Computed values

Cd3Zn4Se7 (cadmium zinc selenide) (R3) was studied in GAM, where its conventional cell volume (hexagonal axes, 42 atoms) equals 1156 Å³ and its volume per atom equals 27.53 Å³. GaAlN2 (gallium aluminum nitride) (P4/nmm) was studied in LDA, where its unit cell volume equals 69.76 Å³, its number of atoms in the cell equals 8 and its volume per atom equals 8.720 Å³. Within PBEsol, LaRhGeO (P4/nmm) is found to have a volume of the conventional unit cell of 143.1 Å³ and a number of formula units Z of 2. Ga6PNAs3Sb (Pm) was studied in PBEsol, where its volume of the unit cell equals 249.6 Å³, its number of atoms in the cell equals 12 and its volume per atom equals 20.80 Å³. NaYAg3Sc3Se8 (R-3m) was studied in r2SCAN, where its unit cell volume (hexagonal axes) equals 1089 Å³, its number of atoms in the cell equals 48 and its volume per atom equals 22.69 Å³. Within PBE+U, Na4Li2Mn3O6 (C2/c) is found to have a unit cell volume (Z = 4) of 759.0 Å³. wurtzite BP was studied in r2SCAN+D3(BJ), where its cell volume equals 45.98 Å³, its number of formula units Z equals 2 and its volume per atom equals 11.50 Å³. Within r2SCAN+D4, AuTeI (P21/c) is found to have a volume of the conventional unit cell (12 atoms) of 402.2 Å³. GeClBr (Pnma) was studied in r2SCAN+rVV10, where its unit cell volume (Z = 4) equals 320.6 Å³. Within r2SCAN, Co2Ni4Pt3 intermetallic (C2/m) is found to have a conventional cell volume of 222.5 Å³ and a number of formula units Z of 2. Ba2Sr2Ag intermetallic (P4/mmm) was studied in PET-OMat-S (machine-learned potential), where its volume of the conventional unit cell equals 266.3 Å³ and its number of formula units Z equals 1. Within r2SCAN, Cs2KNbSn5 intermetallic (Cmcm) is found to have a unit cell volume of 1449 Å³, a number of atoms in the cell of 36 and a volume per atom of 40.25 Å³. LaPb2 (I41/amd) was studied in PBEsol, where its unit cell volume equals 391.0 Å³ and its number of formula units Z equals 4. Within rVV10, C6H12Se2 (P-1) is found to have a cell volume of 411.7 Å³, a number of atoms in the cell of 40 and a volume per atom of 10.29 Å³. Sc2C (scandium carbide) (P-3m1) was studied in PET-OMAD-S (machine-learned potential), where its unit-cell volume (Z = 1) equals 52.65 Å³. Within HSE06, Ni6CuAgGa4 intermetallic (I4/mmm) is found to have a volume of the conventional unit cell (Z = 2) of 293.2 Å³ and a volume per atom of 12.22 Å³.